{"formula": "BaCu3P3", "sg": "No. 223", "xc": "r2SCAN", "single-crystal elastic constant C11 [GPa]": 103, "single-crystal elastic constant C12 [GPa]": 78.9, "single-crystal elastic constant C44 [GPa]": 32.7}
{"formula": "KSnS4", "sg": "No. 14", "xc": "r2SCAN+rVV10", "single-crystal elastic constant C46 [GPa]": 6.5}